AuTa (space group No. 67) (under 5 GPa) was studied in HSE, where its lowest optical phonon at the zone centre (negative if imaginary) equals 49.21 cm⁻¹.
Mo2RbO2F9 (space group No. 13) was studied in HSE, where its computed least direct gap equals 5.46 eV and its computed band gap with spin-orbit coupling equals 5.44 eV.